First-principles data

Heusler Fe2VSn / DFT-r2SCAN / single-axis rms displacement u_rms (Fe, 0 K) 0.041 Å / single-axis rms displacement u_rms (V, 0 K) 0.042 Å / single-axis rms displacement u_rms (Sn, 0 K) 0.033 Å
Ba2PdPt4As3 (space group #115) / DFT-r2SCAN / average volume per atom 20.9 Å³ per atom
ZrPtNiCd (space group #216) / AM05 (remark: doubtful: it includes the strain energy of another functional's geometry) / ΔEf -0.53 eV/atom
(101)-oriented SmRuGe surface (space group #62) / DFT-r2SCAN / surface energy σ 1.08 J/m²
Co2Pd6Cu (space group #69) / r2SCAN with spin–orbit coupling / magnetic polarization J (spin only) 0.55 T
Zn3InGaO6 (space group #160) / DFT-r2SCAN / r2SCAN Eg w/o SOC 1.56 eV [lab value: Zn3InGaO6 (amorphous): optical gap = 2.95 eV (298 K, nominal target composition, film Zn content differs, Tauc plot)]
orthorhombic-I ZrO2 (space group #61), +3% shear deformation between [010] and [001] / DFT-r2SCAN / average electron effective mass 1.42 m0
AgGe2AsSe6 (space group #15) / DFT-HSE06 / calculated band gap 1.48 eV
RbK2ScCl6 (space group #148), uniaxial ε_[11-20] = +1.5%, ε⊥ = 0 / r2SCAN+D3(BJ) / lowest optical phonon frequency at Γ (imaginary shown as negative) 59.37 cm⁻¹ / average high-frequency dielectric constant 2.465 / orientationally averaged refractive index in the long-wavelength limit 1.570
ZrNiAs (space group Cmcm), -0.8% biaxial strain in the (001) plane / r2SCAN+D3(BJ) / D(E) averaged from about 0.2 eV below to about 0.2 eV above EF 0.675 states/eV per atom / E_strain 1.389 meV per atom / mean biaxial stress (tension positive) -1.550 GPa
SrNiGa3 (space group #107) / DFT-r2SCAN / ΔEf -0.47 eV/atom
YAu3 (space group Pmmn), (001) surface, 15.3 Å film / DFT-r2SCAN / surface energy σ 1.34 J/m²
Ca2CoFe2N3 (space group #9) / DFT-r2SCAN / crystal density 4.49 g cm⁻³ / E_compound − E_competing phases 83 meV per atom / cohesive energy Ec 4.65 eV/atom
HfTiMn (space group #38) / DFT-r2SCAN / minimum Mn–Mn interatomic distance 2.52 Å / closest Ti–Mn contact distance 2.57 Å / closest Hf–Ti contact distance 2.99 Å / closest Hf–Mn contact distance 3.03 Å
PuMn2 (space group #166) / DFT-r2SCAN / Drude plasma energy ħΩ_p 2.75 eV / root-mean-square Fermi velocity 3.06 ×10⁵ m/s / product of electrical resistivity ρ and carrier mean free path λ 21.2 ×10⁻¹⁶ Ω m² / minimum plasma frequency 2.62 eV / maximum plasma frequency 2.98 eV / ρλ product along the best axis 19.7 ×10⁻¹⁶ Ω m²
BaFeBP2O9 (space group #2) / r2SCAN+U / single-crystal elastic constant C24 -3.7 GPa / single-crystal elastic constant C25 -12.1 GPa / single-crystal elastic constant C26 5.8 GPa / single-crystal elastic constant C34 -3.5 GPa / single-crystal elastic constant C35 6.2 GPa / single-crystal elastic constant C36 -0.2 GPa
Sn3CuO4, F-for-O substitution (F_O) (next to 4 Sn) in a sheet, substituted fraction x = 1/16 / r2SCAN+rVV10 / D(E) averaged from about 0.4 eV below to about 0.4 eV above EF 0.145 states/eV per atom
CeMnAsO (space group #129) / DFT-HSE06 / calculated direct band gap 1.69 eV
Ag3Al2GaS6 (space group P31m) / WC (remark: doubtful: it includes the strain energy of another functional's geometry) / E_mix (ref. AgAlS2 and AgGaS2, both P3m1) 1.364 meV per atom
MgO (space group Fm-3m), Hf on Mg's site / r2SCAN with HSE06 band edges / unpaired-electron count n_unp at a net charge of +2 0.00 / unpaired-electron count n_unp at a net charge of +1 1 / unpaired-electron count n_unp at a net charge of 0 2
AgCuHgSiTe4 (space group #82) / DFT-r2SCAN / lowest optical phonon frequency at Γ (imaginary shown as negative) 27.44 cm⁻¹
Cs2CoTeO6 (space group #12) / r2SCAN+U / Te 5p electron count per atom (filled states) 1.2 / normalized first moment of the occupied Te 5p projected density of states about the VBM -4.89 eV / O 2p electron count per atom (filled states) 5.0 / normalized first moment of the occupied O 2p projected density of states about the VBM -2.28 eV
Tl2PbPu3O12 (space group #5) / DFT-r2SCAN / energy above the convex hull 109 meV per atom / cohesive energy Ec 4.88 eV/atom / crystal density 8.41 g cm⁻³ / ΔHf (incl. SOC) -2.105 eV/atom
Fe4CoAl2 (space group #166) / DFT-PBEsol / D(E) averaged from about 0.4 eV below to about 0.4 eV above EF 0.957 states/eV per atom / spin polarisation of the electronic states near the Fermi level 16.69 % / maximum local spin moment 2.086 μB
PtZn4 (space group #229) / DFT-r2SCAN / Drude plasma energy ħΩ_p 1.22 eV / root-mean-square Fermi velocity 3.01 ×10⁵ m/s / product of electrical resistivity ρ and carrier mean free path λ 106 ×10⁻¹⁶ Ω m²
La3AgGeS7 (space group #173), electrons as charge carriers / HSE06 with spin–orbit coupling / Seebeck coefficient α for a doping density of 1e+18/cm³ at 900 K -651 uV/K / Seebeck coefficient α for a doping density of 1e+19/cm³ at 900 K -453 uV/K / Seebeck coefficient α for a doping density of 1e+20/cm³ at 900 K -255 uV/K / Seebeck coefficient α for a doping density of 1e+21/cm³ at 900 K -77 uV/K
calcite-type ScBO3 (space group R-3c), Zr on Sc's site / r2SCAN with HSE06 band edges (remark: further charges may be stable) / charge-state transition level (+/0) referenced to the VBM 5.32 eV / charge-state transition level (+/0) under the CBM 0.98 eV
CdCl2-type CoCl2 (space group #166) / LDA+U / maximum local spin moment 2.682 μB [lab value: ordered moment = 3.1 μB (rhombohedral, for Co, neutron diffraction)]
AgAu4In (space group #12) / DFT-HSE06 / calculated band gap 0.00 eV
Rb3K2LiBi2 (space group #166) / DD-RSH-CAM / calculated band gap 0.81 eV
CaMgInZn2 (space group #22) / DFT-r2SCAN / D(E) averaged from about 0.4 eV below to about 0.4 eV above EF 0.448 states/eV per atom / frequency of the highest optical mode at Γ in the computed cell 252.6 cm⁻¹ / E_mix (ref. CaMg2Zn2 and CaIn2Zn2, both I4/mmm) -37.33 meV per atom
Cd(CH4N2S)2(SCN)2 (space group P-1), holes / r2SCAN with spin–orbit coupling (remark: The holes are so heavy that they may hop rather than move in bands, which the calculation assumes) / Seebeck coefficient α for a doping density of 1e+18/cm³ at 900 K 874 uV/K / Seebeck coefficient α for a doping density of 1e+19/cm³ at 900 K 676 uV/K / Seebeck coefficient α for a doping density of 1e+20/cm³ at 900 K 477 uV/K / Seebeck coefficient α for a doping density of 1e+21/cm³ at 900 K 279 uV/K